Within LDA against the same mixture, In2RuLi (Fm-3m, no. 225) (compare: mixture) is found to have an E(compound) − E(competing-phase mixture) in DFT-LDA of 34 meV/atom.

MoBa3O6 (P21/c, no. 14) (compare: mixture) was studied in LDA against the same mixture, where its E(compound) − E(competing-phase mixture) in DFT-LDA equals 17 meV/atom.

CaGa3 (Pm-3m) (compare: mixture) was studied in LDA against the same mixture, where its E(compound) − E(competing-phase mixture) in DFT-LDA equals 126 meV/atom.

Cs3MoO3 (R-3) (compare: mixture) was studied in LDA against the same mixture, where its E(compound) − E(competing-phase mixture) in DFT-LDA equals -26 meV/atom.

Ag5CaP (P4/nmm, no. 129) (compare: mixture) was studied in LDA against the same mixture, where its E(compound) − E(competing-phase mixture) in DFT-LDA equals 52 meV/atom.

Within LDA against the same mixture, Y6B7F6 (Amm2, no. 38) (compare: mixture) is found to have an E(compound) − E(competing-phase mixture) in DFT-LDA of 73 meV/atom.

Within LDA against the same mixture, ordered CuTe0.5S1.5 (Cm, no. 8) (compare: mixture) is found to have an E(compound) − E(competing-phase mixture) in DFT-LDA of 63 meV/atom.

PdAcYSe2S (Cmcm, no. 63) (compare: mixture) was studied in LDA against the same mixture, where its E(compound) − E(competing-phase mixture) in DFT-LDA equals -59 meV/atom.

Within LDA against the same mixture, NbNTe (P4/nmm) (compare: mixture) is found to have an E(compound) − E(competing-phase mixture) in DFT-LDA of 245 meV/atom.

WOsLiO6 (P321, no. 150) (compare: mixture) was studied in LDA against the same mixture, where its E(compound) − E(competing-phase mixture) in DFT-LDA equals 12 meV/atom.